Calculated properties

At the MACE-MPA-0 (machine-learned potential) level, BiCuO2 (space group Pnma) shows a unit cell volume of 240.5 Å³, a number of formula units Z of 4 and a volume per atom of 15.03 Å³.

According to r2SCAN, Sn4Pd5Co2Sc4 (space group P-42m) has a unit cell volume of 267.1 Å³ and a number of formula units Z of 1.

At the MACE-MPA-0+D3(BJ) (machine-learned potential) level, spinel Ga2CdO4 shows a unit cell volume (56 atoms) of 652.0 Å³.

According to LDA, Si7Ge (space group P-43m) has a unit cell volume (8 atoms) of 160.3 Å³ and a volume per atom of 20.03 Å³.

At the LDA level, BiSbSeTe2 (space group R3m) shows a unit cell volume (hexagonal axes, Z = 3) of 450.0 Å³.

At the r2SCAN+rVV10 level, In8Se (space group I4/mmm) shows a unit cell volume of 463.9 Å³ and a number of formula units Z of 2.

According to PBEsol, Si3C2Ge (space group I-4m2) has a unit cell volume of 157.4 Å³ and a number of atoms in the cell of 12.

At the PET-OMAD-S (machine-learned potential) level, Sb4Sn7Ge (space group P2) shows a unit cell volume (12 atoms) of 318.8 Å³ and a volume per atom of 26.56 Å³.

At the AM05 level, Zr (space group Fm-3m) shows a unit cell volume (4 atoms) of 89.16 Å³.

According to SevenNet-l3i5 (machine-learned potential), Ag2SbGaSe4 (space group Ama2) has a unit cell volume of 919.2 Å³ and a number of formula units Z of 4.

According to PBEsol, Hf2NbAlC4 (space group Pmmm) has a unit cell volume (Z = 1) of 91.06 Å³.

According to r2SCAN+rVV10, ScNa2Br4F (space group I4/m) has a unit cell volume of 885.4 Å³, a number of formula units Z of 4 and a volume per atom of 27.67 Å³.